Simulation summary

When AgAuSnSe4 in Imma is calculated with r2SCAN+rVV10, the average Bader charge of Ag is 0.32 e, the average Bader charge of Au is 0.22 e, the average Bader charge of Sn is 1.34 e and the average Bader charge of Se is -0.47 e.
We ran r2SCAN+rVV10 on triclinic C9H12ClN in P-1 and found that its average Bader charge of C is 0.10 e, its average Bader charge of H is 0.10 e, its average Bader charge of N is -1.32 e and its average Bader charge of Cl is -0.79 e.
When triclinic C17H9F4N in P-1 is calculated with r2SCAN+rVV10, the average Bader charge of C is 0.21 e, the average Bader charge of H is 0.06 e, the average Bader charge of N is -1.32 e and the average Bader charge of F is -0.68 e.
We ran r2SCAN meta-GGA on cubic SnZnCa2 in Fm-3m and found that its average Bader charge of Ca is 1.33 e, its average Bader charge of Zn is -0.78 e and its average Bader charge of Sn is -1.88 e.
We ran r2SCAN meta-GGA on Mn2Co2RhIrAl2 in P-4m2 and found that its average Bader charge of Mn is 0.71 e, its average Bader charge of Co is -0.54 e, its average Bader charge of Rh is -1.91 e, its average Bader charge of Ir is -2.42 e and its average Bader charge of Al is 1.99 e.
We ran r2SCAN meta-GGA on inverse perovskite lithium strontium hydride and found that its average Bader charge of Li is 0.86 e, its average Bader charge of Sr is 1.48 e and its average Bader charge of H is -0.78 e.
We ran r2SCAN+rVV10 on orthorhombic YSr3Te4 in Cmmm and found that its average Bader charge of Sr is 1.43 e, its average Bader charge of Y is 1.77 e and its average Bader charge of Te is -1.52 e.
We ran r2SCAN+rVV10 on Nb2NiS5 in Cmcm and found that its average Bader charge of Ni is 0.27 e, its average Bader charge of Nb is 1.91 e and its average Bader charge of S is -0.82 e.